{"formula": "Ca2Ag5Zn", "sg": "No. 63", "xc": "DFT (r2SCAN)", "conventional cell volume [Å³]": 702.1, "number of formula units Z": 4, "volume per atom [Å³]": 21.94}
{"formula": "L12 trinickel silicide", "xc": "MS2", "cell volume [Å³]": 41.06, "number of formula units Z": 1, "volume per atom [Å³]": 10.26}
{"formula": "Sc4AsPSe2", "sg": "P2/m", "xc": "DFT (r2SCAN)", "volume of the conventional unit cell [Å³]": 160.6, "number of atoms in the cell": 8}
{"formula": "Mn4Al5Cr3O16", "sg": "No. 3", "xc": "DFT (r2SCAN)", "unit cell volume (Z = 1) [Å³]": 283.1}
{"formula": "VMo2CrO6", "sg": "R3", "xc": "DFT (r2SCAN)", "remark": "doubtful: the cells may be in different spin or electronic states, so their differences needn't come from the stated change", "volume of the conventional unit cell (hexagonal axes) [Å³]": 293.3, "number of formula units Z": 3}
{"formula": "RuFe2Ni", "sg": "No. 123", "xc": "MACE-MPA-0 (machine-learned potential)", "conventional cell volume (Z = 1) [Å³]": 49.19, "volume per atom [Å³]": 12.30}
{"formula": "CuBS2", "sg": "No. 122", "xc": "r2SCANh", "conventional cell volume [Å³]": 225.0, "number of formula units Z": 4}
{"formula": "stannite copper magnesium tin sulfide", "xc": "vdW-DF3-opt2", "conventional cell volume (Z = 2) [Å³]": 331.1, "volume per atom [Å³]": 20.69}
{"formula": "Mg8Zn2Al", "sg": "No. 71", "xc": "DFT (r2SCAN)", "conventional cell volume (Z = 2) [Å³]": 445.9, "volume per atom [Å³]": 20.27}
{"formula": "CsCl-type LuIr", "xc": "HSEsol", "cell volume [Å³]": 36.34, "number of formula units Z": 1, "volume per atom [Å³]": 18.17}
{"formula": "Li3AlP2", "sg": "No. 132", "xc": "hybrid DFT (HSE06)", "cell volume V (Z = 2) [Å³]": 196.1, "volume per atom [Å³]": 16.34}
{"formula": "ZrRuCoGe", "sg": "No. 215", "xc": "DFT (PBEsol)", "cell volume V (Z = 4) [Å³]": 227.7}
{"formula": "CsTl2FeF6", "sg": "Fm-3m", "xc": "PBE+U", "unit-cell volume (Z = 4) [Å³]": 854.4}
{"formula": "In4SbP3", "sg": "P-43m", "xc": "DFT (LDA)", "unit-cell volume [Å³]": 216.5, "number of atoms in the cell": 8, "volume per atom [Å³]": 27.07}
{"formula": "LiNbMoO6", "sg": "P-421m", "xc": "r2SCAN+rVV10", "cell volume V [Å³]": 199.6, "number of formula units Z": 2}
{"formula": "TlRhO3", "sg": "No. 227", "xc": "DFT (r2SCAN)", "unit cell volume (80 atoms) [Å³]": 1034, "volume per atom [Å³]": 12.92}